Crystal  Space group  System  Method  Remark  Result
BaAg2SiTe3Se  Cm  -  r2SCAN+rVV10  -  hole effective mass along b 0.29 m0; effective hole mass along a direction tilted 18° from the normal to the a–b plane 0.35 m0; effective hole mass along a direction 18° from the a axis 0.57 m0
Rb$_{2}$NiF$_{5}$  P4/mmm, No. 123  alternating spin-up and spin-down (001) planes  PBEsol  -  volume per atom 18 Å³ per atom
zinc-blende gallium(III) phosphide  -  vacancy on the phosphorus sublattice (VP)  HSE06  v_P can rearrange into a lower defect  magnetic moment (q = +3) 0 μB; magnetic moment (q = +1) 0 μB; magnetic moment (q = -1) 0 μB
EuIr$_{4}$In$_{2}$Ge$_{4}$  I$\bar{4}$2m, No. 121  calculated at 300 K  r²SCAN  -  median mean free path of heat-carrying phonons 57 nm; median heat-carrier speed 2.4 km/s; τ$_{median}$ of heat-conducting phonons 20 ps
LuOs$_{3}$B$_{2}$  P6/mmm, No. 191  -  r²SCAN  -  absorptive part of the interband relative permittivity at 3 eV 13; absorptive part of the interband relative permittivity at 5 eV 9.7
NaV$_{3}$O$_{7}$  C2, No. 5  -  r2SCAN+U  -  m$_{e}$* 2.80 m0
ScCoRuIn  F$\bar{4}$3m, No. 216  -  r²SCAN  -  reflectance at 450 nm 37 %; reflectance at 550 nm 55 %; reflectance at 633 nm 47 %; reflectance at 650 nm 49 %
junction between GaSb$_{0.0625}$P$_{0.9375}$ and Al$_{0.9375}$In$_{0.0625}$P, (001) orientation, at the in-plane lattice constant of GaAs$_{0.3125}$P$_{0.6875}$  -  -  HSE06 + spin-orbit coupling  -  conduction band step from GaSb0.0625P0.9375 to Al0.9375In0.0625P -0.477 eV; valence band step from Al0.9375In0.0625P to GaSb0.0625P0.9375 0.770 eV; computed band gap E$_{g}$ of GaSb0.0625P0.9375 1.915 eV; computed band gap E$_{g}$ of Al0.9375In0.0625P 2.208 eV